DFT results

r²SCAN with spin–orbit coupling predicts that Zn7P10 (space group Fdd2) has a conductivity-to-relaxation-time ratio (undoped, a direction, 900 K) of 0.00021 ×10¹⁸ per Ω m s and a ratio of c-axis electrical conductivity to relaxation time at 900 K without doping of 0.00041 ×10¹⁸ per Ω m s. HSE06 with spin–orbit coupling gives barium antimonide (BaSb3) (space group C2/m) a ratio of electrical conductivity to relaxation time at 300 K without doping of 43 ×10¹⁸ per Ω m s, a ratio of electrical conductivity to relaxation time at 600 K without doping of 44 ×10¹⁸ per Ω m s and a ratio of electrical conductivity to relaxation time at 900 K without doping of 47 ×10¹⁸ per Ω m s. r²SCAN with spin–orbit coupling predicts that calcium arsenide (CaAs2) (space group P2_1/m) (remark: The undoped crystal's own electrons and holes change the coefficient by 10 μV/K or more up to 10¹⁹ per cm³ at 300 K, up to 10¹⁹ at 600 K and up to 10²⁰ at 900 K, and the second set's often at heavier doping and lower temperature too. Those values, of which some even have their sign reversed, hang on the overlap, and on giving electrons and holes the same relaxation time. r2SCAN can close a real gap) has a ratio of electrical conductivity to relaxation time at 600 K without doping of 4.4 ×10¹⁸ per Ω m s and a ratio of electrical conductivity to relaxation time at 900 K without doping of 8.1 ×10¹⁸ per Ω m s. r²SCAN with spin–orbit coupling gives copper gold indium selenide (CuAuIn2Se4) (space group I-42m) (remark: The undoped crystal's own electrons and holes change the coefficient by 10 μV/K or more up to 10¹⁹ per cm³ at 300 K, up to 10²⁰ at 600 K and up to 10²⁰ at 900 K, and the second set's often at heavier doping and lower temperature too. Those values, of which some even have their sign reversed, hang on the gap, and on giving electrons and holes the same relaxation time. r2SCAN usually makes a gap too narrow. HSE06 gives these bands a gap of 0.22 eV) a ratio of electrical conductivity to relaxation time at 300 K without doping of 0.92 ×10¹⁸ per Ω m s, a ratio of electrical conductivity to relaxation time at 600 K without doping of 2.5 ×10¹⁸ per Ω m s and a ratio of electrical conductivity to relaxation time at 900 K without doping of 4.5 ×10¹⁸ per Ω m s. r²SCAN with spin–orbit coupling predicts that SrRh2B2 (space group Fddd) (remark: The undoped crystal's own electrons and holes change the coefficient by 10 μV/K or more up to 10²¹ per cm³ at 300 K, up to 10²¹ at 600 K and up to 10²¹ at 900 K, and the second set's often at heavier doping and lower temperature too. Those values hang on the overlap, and on giving electrons and holes the same relaxation time. r2SCAN can close a real gap. HSE06 gives these bands no gap) has a conductivity-to-relaxation-time ratio (undoped, a direction, 300 K) of 140 ×10¹⁸ per Ω m s, a conductivity-to-relaxation-time ratio (undoped, a direction, 600 K) of 140 ×10¹⁸ per Ω m s, a conductivity-to-relaxation-time ratio (undoped, a direction, 900 K) of 140 ×10¹⁸ per Ω m s, a b-axis electrical conductivity per relaxation time σ/τ of the undoped material at 300 K of 120 ×10¹⁸ per Ω m s, a b-axis electrical conductivity per relaxation time σ/τ of the undoped material at 600 K of 120 ×10¹⁸ per Ω m s and a b-axis electrical conductivity per relaxation time σ/τ of the undoped material at 900 K of 130 ×10¹⁸ per Ω m s. r²SCAN with spin–orbit coupling predicts that indium molybdenum selenide (InMo3Se3) (space group P6_3/m) (remark: The undoped crystal's own electrons and holes change the coefficient by 10 μV/K or more up to 10²⁰ per cm³ at 300 K, up to 10²⁰ at 600 K and up to 10²⁰ at 900 K, and the second set's often at heavier doping and lower temperature too. Those values, of which some even have their sign reversed, hang on the overlap, and on giving electrons and holes the same relaxation time. r2SCAN can close a real gap. HSE06 gives these bands no gap) has a ratio of electrical conductivity to relaxation time at 300 K without doping of 58 ×10¹⁸ per Ω m s, a ratio of electrical conductivity to relaxation time at 600 K without doping of 65 ×10¹⁸ per Ω m s and a ratio of electrical conductivity to relaxation time at 900 K without doping of 65 ×10¹⁸ per Ω m s. HSE06 with spin–orbit coupling gives gold phosphide (Au2P3) (space group C2/m) a ratio of electrical conductivity to relaxation time at 300 K without doping of 3.3 ×10¹⁸ per Ω m s, a ratio of electrical conductivity to relaxation time at 600 K without doping of 5.2 ×10¹⁸ per Ω m s and a ratio of electrical conductivity to relaxation time at 900 K without doping of 7.7 ×10¹⁸ per Ω m s. HSE06 with spin–orbit coupling predicts that CaZnSn (space group P63/mmc) has a ratio of electrical conductivity to relaxation time at 300 K without doping of 36 ×10¹⁸ per Ω m s, a ratio of electrical conductivity to relaxation time at 600 K without doping of 39 ×10¹⁸ per Ω m s and a ratio of electrical conductivity to relaxation time at 900 K without doping of 43 ×10¹⁸ per Ω m s. r²SCAN with spin–orbit coupling predicts that silver copper tantalum selenide (AgCu2TaSe4) (space group P-42m) has a conductivity-to-relaxation-time ratio (undoped, a direction, 900 K) of 0.00026 ×10¹⁸ per Ω m s and a ratio of c-axis electrical conductivity to relaxation time at 900 K without doping of 0.00031 ×10¹⁸ per Ω m s. r²SCAN with spin–orbit coupling predicts that ordered ZnSe0.8S0.2 (space group R3m) has a conductivity-to-relaxation-time ratio (undoped, a direction, 900 K) of 6.5e-05 ×10¹⁸ per Ω m s and a ratio of c-axis electrical conductivity to relaxation time at 900 K without doping of 5.5e-05 ×10¹⁸ per Ω m s. HSE06 with spin–orbit coupling predicts that bismuth scandium telluride (BiScTe3) (space group R3m) has a ratio of electrical conductivity to relaxation time at 300 K without doping of 0.62 ×10¹⁸ per Ω m s, a ratio of electrical conductivity to relaxation time at 600 K without doping of 1.6 ×10¹⁸ per Ω m s and a ratio of electrical conductivity to relaxation time at 900 K without doping of 2.9 ×10¹⁸ per Ω m s. r²SCAN with spin–orbit coupling gives barium strontium bismuth sulfide (Ba2Sr2Bi2S) (space group I4/mmm) (remark: The undoped crystal's own electrons and holes change the coefficient by 10 μV/K or more up to 10¹⁸ per cm³ at 600 K and up to 10¹⁹ at 900 K, and the second set's often at heavier doping and lower temperature too. Those values hang on the gap, and on giving electrons and holes the same relaxation time. r2SCAN usually makes a gap too narrow) a conductivity-to-relaxation-time ratio (undoped, a direction, 300 K) of 0.00015 ×10¹⁸ per Ω m s, a conductivity-to-relaxation-time ratio (undoped, a direction, 600 K) of 0.046 ×10¹⁸ per Ω m s, a conductivity-to-relaxation-time ratio (undoped, a direction, 900 K) of 0.38 ×10¹⁸ per Ω m s, a ratio of c-axis electrical conductivity to relaxation time at 300 K without doping of 7.6e-05 ×10¹⁸ per Ω m s, a ratio of c-axis electrical conductivity to relaxation time at 600 K without doping of 0.017 ×10¹⁸ per Ω m s and a ratio of c-axis electrical conductivity to relaxation time at 900 K without doping of 0.12 ×10¹⁸ per Ω m s.